| formula | symmetry | theory | result |
|---|---|---|---|
| MgAgZn | Imma | r²SCAN | principal component of the electric field gradient at the magnesium site 0.28 ×10²¹ V/m²; ηQ(Mg) 0.52; magnitude of the Mg quadrupole coupling constant 1.36 MHz; highest ν_NQR(Mg) 0.389 MHz; principal component of the electric field gradient at the silver site -6.86 ×10²¹ V/m²; ηQ(Ag) 0.13 |
| perovskite LuGaO₃ | - | r²SCAN | principal component of the electric field gradient at the lutetium site -19.4 ×10²¹ V/m²; ηQ(Lu) 0.50; magnitude of the Lu quadrupole coupling constant 1634 MHz; highest ν_NQR(Lu) 341 MHz; principal component of the electric field gradient at the gallium site 1.71 ×10²¹ V/m²; ηQ(Ga) 0.83 |
| NaSnN | P6₃mc | r2SCAN+rVV10 | principal component of the electric field gradient at the nitrogen site -1.99 ×10²¹ V/m²; ηQ(N) 0.00; magnitude of the N quadrupole coupling constant 0.985 MHz; highest ν_NQR(N) 0.739 MHz |
| NbNiAs₂ | Pnma | r²SCAN | principal component of the electric field gradient at the niobium site -3.05 ×10²¹ V/m²; ηQ(Nb) 0.22; magnitude of the Nb quadrupole coupling constant 23.6 MHz; highest ν_NQR(Nb) 3.92 MHz; principal component of the electric field gradient at the nickel site -2.78 ×10²¹ V/m²; ηQ(Ni) 0.50 |
| SrRhPd₂Ga₄ | R3̄m | r²SCAN | principal component of the electric field gradient at the strontium site 1.17 ×10²¹ V/m²; ηQ(Sr) 0.00; magnitude of the Sr quadrupole coupling constant 8.66 MHz; highest ν_NQR(Sr) 1.44 MHz; principal component of the electric field gradient at the palladium site -0.93 ×10²¹ V/m²; ηQ(Pd) 0.00 |
| Co₂PdNb₄Se₁₂ | C2/m | r2SCAN+rVV10 | principal component of the electric field gradient at the cobalt site -4.78 ×10²¹ V/m²; ηQ(Co) 0.46; magnitude of the Co quadrupole coupling constant 48.6 MHz; highest ν_NQR(Co) 10.2 MHz |
| LuNiP | P63/mmc | r²SCAN | principal component of the electric field gradient at the nickel site 4.60 ×10²¹ V/m²; ηQ(Ni) 0.00; magnitude of the Ni quadrupole coupling constant 18.0 MHz; highest ν_NQR(Ni) 9.01 MHz; principal component of the electric field gradient at the phosphorus site 0.09 ×10²¹ V/m²; ηQ(P) 0.00 |
| ordered Sr₀.₅Ca₁.₅Ga | Pmc2₁ | r²SCAN | principal component of the electric field gradient at the strontium site 3.17 ×10²¹ V/m²; ηQ(Sr) 0.10; magnitude of the Sr quadrupole coupling constant 23.4 MHz; highest ν_NQR(Sr) 3.89 MHz |
| CeScSe3 | Cmcm | r²SCAN | principal component of the electric field gradient at the scandium site -1.60 ×10²¹ V/m²; ηQ(Sc) 0.26; magnitude of the Sc quadrupole coupling constant 8.51 MHz; highest ν_NQR(Sc) 1.81 MHz |
| Ca₆Sb₂PS | P2₁/c | r2SCAN+rVV10 | principal component of the electric field gradient at the sulfur site -2.22 ×10²¹ V/m²; ηQ(S) 0.86; magnitude of the S quadrupole coupling constant 3.72 MHz; highest ν_NQR(S) 2.08 MHz |
| ordered Cs₀.₅Na₀.₅C | Pbcm | r²SCAN | principal component of the electric field gradient at the cesium site -2.03 ×10²¹ V/m²; ηQ(Cs) 0.25; magnitude of the Cs quadrupole coupling constant 0.168 MHz; highest ν_NQR(Cs) 0.036 MHz; principal component of the electric field gradient at the sodium site 0.84 ×10²¹ V/m²; ηQ(Na) 0.50 |
| Zr2PdZn | P4/mmm | r²SCAN | principal component of the electric field gradient at the zirconium site -0.90 ×10²¹ V/m²; ηQ(Zr) 0.00; magnitude of the Zr quadrupole coupling constant 3.82 MHz; highest ν_NQR(Zr) 1.15 MHz; principal component of the electric field gradient at the palladium site -7.67 ×10²¹ V/m²; ηQ(Pd) 0.00 |
| NaScNb(PO₄)₃ | R3c | r²SCAN | principal component of the electric field gradient at the phosphorus site -3.79 ×10²¹ V/m²; ηQ(P) 0.67 |
| Ni₂FeTe₂ | P2₁/m | r²SCAN | principal component of the electric field gradient at the iron site 3.54 ×10²¹ V/m²; ηQ(Fe) 0.38 |
| La₂AgAu | Pm | r²SCAN | principal component of the electric field gradient at the silver site 7.03 ×10²¹ V/m²; ηQ(Ag) 0.08 |
| LaZn2In2 | I4/mmm | r²SCAN | principal component of the electric field gradient at the lanthanum site 5.96 ×10²¹ V/m²; ηQ(La) 0.00; magnitude of the La quadrupole coupling constant 29.7 MHz; highest ν_NQR(La) 6.36 MHz; principal component of the electric field gradient at the zinc site -1.63 ×10²¹ V/m²; ηQ(Zn) 0.00 |
| Mg3MnI8 | R-3m | r2SCAN+U+rVV10 | principal component of the electric field gradient at the magnesium site -0.008 ×10²¹ V/m²; ηQ(Mg) 0.67; magnitude of the Mg quadrupole coupling constant 0.039 MHz; highest ν_NQR(Mg) 0.011 MHz; principal component of the electric field gradient at the manganese site -0.027 ×10²¹ V/m²; ηQ(Mn) 0.34 |
| ordered InAs₀.₈₇₅P₀.₁₂₅ | F4̄3m | r2SCAN+rVV10 | principal component of the electric field gradient at the phosphorus site 0.00 ×10²¹ V/m² |
| CoMnGaSe₄ | P4₁22 | r²SCAN | principal component of the electric field gradient at the cobalt site -1.54 ×10²¹ V/m²; ηQ(Co) 0.13; magnitude of the Co quadrupole coupling constant 15.6 MHz; highest ν_NQR(Co) 3.35 MHz; principal component of the electric field gradient at the manganese site -0.70 ×10²¹ V/m²; ηQ(Mn) 0.54 |
| Mg₅InGa | P4/mmm | r²SCAN | principal component of the electric field gradient at the indium site 6.66 ×10²¹ V/m²; ηQ(In) 0.00; magnitude of the In quadrupole coupling constant 124 MHz; highest ν_NQR(In) 20.7 MHz; principal component of the electric field gradient at the gallium site 5.66 ×10²¹ V/m²; ηQ(Ga) 0.00 |
| Ba₂Ag₃Zn | Fmmm | r²SCAN | principal component of the electric field gradient at the zinc site 5.55 ×10²¹ V/m²; ηQ(Zn) 0.12; magnitude of the Zn quadrupole coupling constant 16.4 MHz; highest ν_NQR(Zn) 4.90 MHz |
| CaAg₂SnSe₄ | Imma | r²SCAN | principal component of the electric field gradient at the calcium site -0.45 ×10²¹ V/m²; ηQ(Ca) 0.76; magnitude of the Ca quadrupole coupling constant 0.442 MHz; highest ν_NQR(Ca) 0.089 MHz; principal component of the electric field gradient at the tin site -5.21 ×10²¹ V/m²; ηQ(Sn) 0.01 |
| BaSrAuGe2Si | Fmmm | r²SCAN | principal component of the electric field gradient at the silicon site 2.03 ×10²¹ V/m² |
| Na2LiMgH5 | Cmc21 | r²SCAN | principal component of the electric field gradient at the lithium site -0.095 ×10²¹ V/m²; ηQ(Li) 0.21; magnitude of the Li quadrupole coupling constant 0.092 MHz; highest ν_NQR(Li) 0.046 MHz; principal component of the electric field gradient at the magnesium site -0.68 ×10²¹ V/m²; ηQ(Mg) 0.06 |